Simulation summary

Formula	Symmetry	System	Functional	Heat of solution of lead on the iridium sublattice [eV]	Solution energy of Pb on the Ir site at saturation [eV]	Pb_Ir defect relaxation volume ΔV_rel [Å3]
NiIr2	#71	dilute solid solution of lead	r²SCAN	1.84	1.84	7.8